* intermetallic V2MnFe (P4/mmm, No. 123): vdW-DF-cx total spin moment 0.47 μB per formula unit
* MoZrTi2O8 (P422): DFT (PBEsol) (remark: another spin order may be lower) total spin moment 2.00 μB per formula unit
* Cs2Pd3F12 (P-4m2): DFT (r2SCAN) total spin moment 0.23 μB per formula unit
* Fe6 Ge2 P1 (P-62m, No. 189): r2SCAN+rVV10 total spin moment 12.69 μB per formula unit